{"compound": "orthorhombic FrFe₂Te₃", "space_group": "Cmcm, #63", "method": "hybrid DFT (HSE06)", "computed least direct gap [eV]": 1.55, "computed band gap with spin-orbit coupling [eV]": 1.43}
{"compound": "rhombohedral TlHg₃Cd₃GeSb₃Se₁₂", "space_group": "R3, #146", "method": "hybrid DFT (HSE06)", "computed least direct gap [eV]": 2.41}
{"compound": "Cs2VW3O12", "space_group": "R-3m", "method": "hybrid DFT (HSE06)", "computed least direct gap [eV]": 2.40, "computed band gap with spin-orbit coupling [eV]": 2.18}
{"compound": "CdSnGeAsP", "space_group": "P1", "method": "hybrid DFT (HSE06)", "computed least direct gap [eV]": 0.86}
{"compound": "cubic NpS₂", "space_group": "Fm3̄m, #225", "method": "DFT (r2SCAN)", "computed least direct gap [eV]": 0.99, "computed band gap with spin-orbit coupling [eV]": 0.85}
{"compound": "monoclinic RbLiSnS₂", "space_group": "C2/m, #12", "method": "hybrid DFT (HSE06)", "computed least direct gap [eV]": 2.38, "computed band gap with spin-orbit coupling [eV]": 2.06, "computed least direct gap with spin-orbit coupling [eV]": 2.37}
{"compound": "triclinic Na₅V₇O₁₄", "space_group": "P1, #1", "method": "r2SCAN+U", "computed least direct gap [eV]": 0.54}
{"compound": "monoclinic NaMoSbO₅", "space_group": "P2₁/c, #14", "method": "hybrid DFT (HSE06)", "computed least direct gap [eV]": 4.50, "computed band gap with spin-orbit coupling [eV]": 4.36, "computed least direct gap with spin-orbit coupling [eV]": 4.49}
{"compound": "orthorhombic Rb₂CrF₅", "space_group": "Pnma, #62", "method": "r2SCAN+U", "computed least direct gap [eV]": 3.99}
{"compound": "Ba3AlP3", "space_group": "Cmce", "method": "hybrid DFT (HSE06)", "computed least direct gap [eV]": 1.36, "computed band gap with spin-orbit coupling [eV]": 1.31}
{"compound": "Tl2CrUS4", "space_group": "P2/m", "method": "hybrid DFT (HSE06)", "computed least direct gap [eV]": 0.22}
{"compound": "hexagonal Rb₂Se₂", "space_group": "P6̄2m, #189", "method": "GW (G0W0@r2SCAN)", "computed least direct gap [eV]": 3.53, "quasiparticle weight at valence top": 0.79, "quasiparticle weight at conduction bottom": 0.81, "computed band gap with spin-orbit coupling [eV]": 3.09, "computed least direct gap with spin-orbit coupling [eV]": 3.43}